Calculated properties

compound, space group, theory, result
CaFe6Al6, No. 71, DFT-r2SCAN, unit cell volume (Z = 2) 369.5 Å³
GeSi2Se6, No. 64, r²SCAN+rVV10, unit cell volume (72 atoms) 1917 Å³; volume per atom 26.62 Å³
Dy3Ni13B2, No. 191, DFT-PBE, unit cell volume 229.0 Å³; number of atoms in the cell 18
NaBa3Ta2O9, P-3m1, CHGNet 0.3.0 (machine-learned potential), unit cell volume (15 atoms) 227.3 Å³
Ga5AlPSb5, No. 8, DFT-PBE, unit cell volume (24 atoms) 682.0 Å³
Ga5N2PAs2, No. 44, DFT-PBEsol, unit cell volume 340.1 Å³; number of atoms in the cell 20
TiMoN, No. 74, DFT-PBEsol, unit cell volume (12 atoms) 141.5 Å³
Li4CdP2, No. 166, PET-MAD-S 1.6 (machine-learned potential), "unit cell volume (hexagonal axes, 21 atoms) 402.8 Å³"
HfZrO4, No. 65, DFT-PBEsol, unit cell volume 150.4 Å³; number of atoms in the cell 12
Na2ZrF6, No. 31, DFT-PBEsol, unit cell volume 237.1 Å³; number of formula units Z 2
Al, Fm-3m, DFT (LDA), unit cell volume 63.54 Å³; number of atoms in the cell 4
Ba2TaO4, No. 139, DFT-r2SCAN, unit cell volume 224.1 Å³; number of formula units Z 2; volume per atom 16.01 Å³
Sc2Ti3Ge4, No. 14, DFT-r2SCAN, unit cell volume (18 atoms) 311.2 Å³; volume per atom 17.29 Å³
Ga2AlAs2Sb5, R3m, DFT (LDA), unit cell volume (hexagonal axes) 864.1 Å³; number of atoms in the cell 30
MoFe3Si2, No. 123, DFT-PBEsol, unit cell volume (6 atoms) 65.78 Å³; volume per atom 10.96 Å³
Ag2S, No. 224, DFT-r2SCAN, unit cell volume 156.1 Å³; number of atoms in the cell 6
Sr4OI3Br3, No. 186, DFT-r2SCAN, unit cell volume 716.5 Å³; number of atoms in the cell 22
Pd8Zn2Pb, No. 12, PET-OMat-S (machine-learned potential), unit cell volume (Z = 2) 348.1 Å³; volume per atom 15.82 Å³
YSiF7, No. 4, DFT-r2SCAN, unit cell volume (18 atoms) 222.3 Å³
MgSc2Te4, No. 40, DFT-r2SCAN, unit cell volume (Z = 4) 1045 Å³; volume per atom 37.32 Å³
Hf3Al, P63/mmc, DFT-r2SCAN, unit cell volume 161.4 Å³; number of formula units Z 2; volume per atom 20.18 Å³
cubic perovskite CsCaF3, Pm-3m, WC, unit cell volume 89.21 Å³; number of formula units Z 1
ScAlTiO5, No. 129, DFT-r2SCAN, unit cell volume (Z = 2) 190.6 Å³; volume per atom 11.91 Å³
Zr2CoRh5, No. 123, DFT-r2SCAN, unit cell volume (8 atoms) 119.7 Å³; volume per atom 14.96 Å³